DFT results

Formula  Space group  Method  Coefficient of the T-linear term in the electronic heat capacity [mJ/(mol K²)]
Ta$_{2}$WMo$_{8}$  C2/m, #12  PBEsol+DMFT  14.29